Calculated properties

CHA-SiO$_{2}$ (290 K, 2 bar) / PBE-D3(BJ) / energy relative to quartz 14.2 kJ/mol per T